Within r2SCAN, rhombohedral LaPd2Ag (R-3m, rhombohedral) is found to have a bare plasma frequency ω_pl of 4.83 eV, a v_F,rms of 6.79 ×10⁵ m/s, a resistivity–mean free path product (ρλ) of 14.6 ×10⁻¹⁶ Ω m², a plasma frequency along the direction where it is lowest of 3.45 eV, a plasma frequency along the direction where it is highest of 5.38 eV and a product of resistivity and electron mean free path along the most favourable axis of 12.0 ×10⁻¹⁶ Ω m².
Within r2SCAN, ZnAl2(SeO3)4 (Pc) is found to have an elastic stiffness C44 of 44.7 GPa, an elastic stiffness C55 of 45.8 GPa, an elastic stiffness C66 of 38.1 GPa, an elastic stiffness C15 of 13.8 GPa, an elastic stiffness C25 of -1.9 GPa and an elastic stiffness C35 of -6.0 GPa.
Within r²SCAN+rVV10, tetragonal RbK2TaTe4 (I-42m, tetragonal) is found to have an electric field gradient V_zz at Rb of -4.76 ×10²¹ V/m², a rubidium electric field gradient (EFG) asymmetry parameter of 0.00, a magnitude of e²qQ/h at the Rb site of 15.4 MHz, a highest Rb NQR frequency of 7.68 MHz, an electric field gradient V_zz at K of -2.14 ×10²¹ V/m² and a potassium electric field gradient (EFG) asymmetry parameter of 0.14.
Within r²SCAN+U, monoclinic K2Co3F8 (C2/m, monoclinic) is found to have an energy above hull (E_hull) of 54 meV/atom and a volumetric mass density of 3.39 g/cm3.
MgIn2Se2S2 (C2) was studied in mTASK, where its conduction-band effective mass equals 0.27 m0.
ilmenite-type MgTiO3 was studied in HSE06, where its theoretical VBM–CBM gap equals 5.31 eV. Experimentally, MgTiO3 (R-3) has a band gap of 3.7 eV (298 K).
Th2B2C3 (Pnnm) was studied in r2SCAN, where its shear modulus G equals 97.6 GPa, its elastic modulus equals 244 GPa, its Poisson's ratio σ equals 0.25, its volumetric mass density equals 9.02 g/cm3, its hydrostatic bulk modulus equals 162 GPa and its universal anisotropic index equals 0.38.
monoclinic BeSiAsP (Cc, monoclinic) was studied in an optimally tuned hybrid with spin-orbit coupling, where its theoretical VBM–CBM gap equals 1.82 eV.
rhombohedral MgHgTe2(01-18) (R3m, rhombohedral) (terminated by HgTe (out of MgHgTe2) over MgHgTe2, from the bulk band edges) was studied in r²SCAN+rVV10, where its conduction band minimum below the vacuum level equals 4.96 eV.
orthorhombic Sc2In3 (Fdd2, orthorhombic) was studied in r2SCAN, where its 3d-projected local density of states at the Fermi level per eV per scandium atom equals 1.16, its 5s-projected local density of states at the Fermi level per eV per indium atom equals 0.037 and its 5p-projected local density of states at the Fermi level per eV per indium atom equals 0.27.
Holes in the valence band of monoclinic AgVOF4 (P21/c, monoclinic) was studied in r²SCAN + SOC (remark: The holes are so heavy that they may hop rather than move in bands, which the calculation assumes), where its thermoelectric power at 900 K and a carrier density of 1e+18 cm⁻³ equals 816 uV/K, its thermoelectric power at 900 K and a carrier density of 1e+19 cm⁻³ equals 622 uV/K, its thermoelectric power at 900 K and a carrier density of 1e+20 cm⁻³ equals 423 uV/K and its thermoelectric power at 900 K and a carrier density of 1e+21 cm⁻³ equals 223 uV/K.
the tetragonal FeNi(100)/orthorhombic Si2CN4(100) interface was studied in r²SCAN+rVV10 with HSE06 band edges (remark: this method failed a lab check: a barrier's change between two metals on one substrate), where its n-type SBH equals 3.31 eV and its p-type SBH equals 2.46 eV.